Q: What does DFT-r2SCAN give for PdGeTeO6 (P312)?
A: The volume is 11.4 Å3/atom.